DFT results

crystal  symmetry  system  functional  hole mass in HSE06, in the lightest direction [mₑ]  hole mass in HSE06, in the heaviest direction [mₑ]  assured density-of-states mass of the holes in HSE06 [mₑ]  complexity factor of the holes in HSE06  assured complexity factor of the holes in HSE06  least vertical distance from the holes' band to the next, near its edge, in HSE06 [eV]
orthorhombic CdAlSbS  Pca21  carriers: holes  DFT-HSE06  0.28  15.09  1.13  2.9  2.9  0.25